TiTa2W5 in I4/mmm / mBEEF / density of electronic states g(E) within roughly 0.2 eV on either side of the Fermi level 0.758 states/eV per atom
Al5N2P2Sb in I-4m2 / LDA / density of electronic states g(E) within roughly 0.2 eV on either side of the Fermi level 0.157 states/eV per atom
TiMo3N4 in P2/m, (001) in-plane biaxial strain of +4.5%, no out-of-plane cell relaxation / r²SCAN / density of electronic states g(E) within roughly 0.2 eV on either side of the Fermi level 0.508 states/eV per atom / strain energy Es 84.81 meV/atom / avg. in-plane stress (+ = tension) 27.62 GPa
Fe3AlGe in R-3m, (10-11) surface, 8.4 Å film / HISS / density of electronic states g(E) within roughly 0.2 eV on either side of the Fermi level 0.221 states/eV per atom / near-EF spin polarization 42.18 % / largest atomic spin magnetic moment 2.943 Bohr magnetons
YCo2NiB in P4/mmm, in the YRh2NiB lattice / r²SCAN+rVV10 / density of electronic states g(E) within roughly 0.2 eV on either side of the Fermi level 0.469 states/eV per atom / near-EF spin polarization 14.36 % / largest atomic spin magnetic moment 1.650 Bohr magnetons
AuSbTe in C2/m / SCAN / density of electronic states g(E) within roughly 0.2 eV on either side of the Fermi level 0.270 states/eV per atom
Fe5Ir in Cmmm / v2-sregTM / density of electronic states g(E) within roughly 0.2 eV on either side of the Fermi level 0.637 states/eV per atom / near-EF spin polarization 20.81 % / largest atomic spin magnetic moment 2.688 Bohr magnetons
Y3PSb2 in I4/mmm, (100)-oriented surface, 8.4 Å thick / r²SCAN / density of electronic states g(E) within roughly 0.2 eV on either side of the Fermi level 0.196 states/eV per atom